Computed values

* ScCo2Al5 (I4/mmm): PBEsol+DMFT coefficient of the T-linear term in the electronic heat capacity 11.960 mJ/(mol K²)
* CaMnCuAs2 (I-4m2): r2SCAN meta-GGA energy above hull (E_hull) 62 meV/atom, cohesive energy Ec 3.68 eV/atom, N(EF) 0.21 per eV per atom, γ_band 2.45 mJ/(mol K²), crystal density 5.33 g/cm³
* V7W (R-3m): r2SCAN+DMFT at 600 K with a fixed double counting relative DMFT spectral weight of the magnetic ions at the poorer gap edge (taken as 0 for no gap or a gap set by a wide band) 0.00 %, electronic heat capacity coefficient by DMFT 35.52 mJ/(mol K²)
* Zr6Ru5Cu (Immm): r2SCAN meta-GGA energy above hull (E_hull) 22 meV/atom, cohesive energy Ec 6.40 eV/atom, N(EF) 0.38 per eV per atom, γ_band 10.7 mJ/(mol K²), crystal density 8.91 g/cm³
* Sr2Pt3AuSn4 (P-4m2): r2SCAN meta-GGA energy above hull (E_hull) 13 meV/atom, cohesive energy Ec 4.50 eV/atom, N(EF) 0.40 per eV per atom, γ_band 9.4 mJ/(mol K²), crystal density 10.08 g/cm³, formation energy per atom including spin-orbit coupling -0.772 eV/atom
* Mn2Te3 (P21/m): r2SCAN meta-GGA energy above hull (E_hull) 38 meV/atom, cohesive energy Ec 3.10 eV/atom, N(EF) 0.42 per eV per atom, γ_band 4.90 mJ/(mol K²), crystal density 6.12 g/cm³, formation energy per atom including spin-orbit coupling -0.446 eV/atom
* Ag3Sn with 9 of 18 Ag atoms replaced by Zn and 3 of 6 Sn atoms by In: r2SCAN meta-GGA (remark: it fails the test of stability) volume change on formation from the elements -1.01 %, heat of formation (ΔH_form) 0.0345 eV/atom, energy relative to the lowest-energy decomposition products 0.069 eV/atom
* amorphous MgAl2O4: r2SCAN+rVV10 (remark: a learned potential made the glass) S_vib(300 K) 1.70 k_B per atom, zero-point vibrational energy 86.3 meV/atom
* VCr3As4 (P2/m): r2SCAN meta-GGA energy above hull (E_hull) 13 meV/atom, cohesive energy Ec 3.78 eV/atom, N(EF) 0.37 per eV per atom, γ_band 7.04 mJ/(mol K²), crystal density 6.28 g/cm³
* CuMg(SO4)2 (P21/c): r2SCAN meta-GGA vib. entropy (50 K) 12 J/(mol K), vib. entropy (100 K) 48 J/(mol K), vib. entropy (200 K) 126 J/(mol K), vib. entropy (298 K) 193 J/(mol K), vib. entropy (600 K) 352 J/(mol K), vib. entropy (1000 K) 490 J/(mol K)
* Mg2Ni5GaB2 (P4/mbm): r2SCAN meta-GGA energy above hull (E_hull) 7 meV/atom, cohesive energy Ec 4.56 eV/atom, N(EF) 0.62 per eV per atom, γ_band 14.5 mJ/(mol K²), crystal density 6.60 g/cm³
* PdIrTe3 (Cmc21): PBEsol+DMFT coefficient of the T-linear term in the electronic heat capacity 7.605 mJ/(mol K²)